DFT-PBEsol predicts that trigonal RhSrO6I [#149] has a volume of the conventional unit cell of 125.8 Å³ and a number of atoms in the cell of 9. DFT-r2SCAN gives Zn2BeO3 [P21] a unit cell volume (24 atoms) of 237.1 Å³. DFT-HSE06 predicts that cubic Co3MnSe4 [#215] (remark: doubtful) has a cell volume of 195.3 Å³, a number of formula units Z of 1 and a volume per atom of 24.41 Å³. r2SCAN+rVV10 predicts that Rb3Y2InS6 [C2/m] has a unit cell volume (24 atoms) of 633.4 Å³. r2SCAN+rVV10 predicts that 2H-WSSe has a cell volume (6 atoms) of 115.1 Å³ and a volume per atom of 19.18 Å³. DFT-HSE06 gives orthorhombic Ta2BaO6 [#51] a unit-cell volume of 254.0 Å³, a number of formula units Z of 2 and a volume per atom of 14.11 Å³. DFT-r2SCAN predicts that tetragonal YSbS [#129] has a unit cell volume (Z = 2) of 143.6 Å³ and a volume per atom of 23.93 Å³. BLYP gives tetragonal Mo4Al [#87] a conventional cell volume (10 atoms) of 163.0 Å³.